Simulation summary

Na4SnO3 [No. 9] by r2SCAN+rVV10 → magnetic moment per formula unit 0.00 μB
vanadium(II) phosphate (V3(PO4)2) [No. 2] by r2SCAN+U → magnetic moment per formula unit 0.00 μB